* BiO2 (P42/mnm): PET-OMat-S (machine-learned potential) relative energy E_rel (reference: C2/c structure) 17.02 meV atom⁻¹